DFT results

LaSc3Si3 in Cmcm
functional: r2SCAN meta-GGA
density: 3.95 g/cm³
energy above competing phases: 144 meV/atom
cohesive energy: 4.98 eV/atom
states at Fermi level: 0.65 per eV per atom

Rb2LaNb2O7Cl in P4/mmm
functional: r2SCAN meta-GGA
field gradient Vzz (Cl): -0.33 ×10²¹ V/m²
field gradient's asymmetry (Cl): 0.00
quadrupole coupling size (Cl): 0.645 MHz
highest NQR line (Cl): 0.322 MHz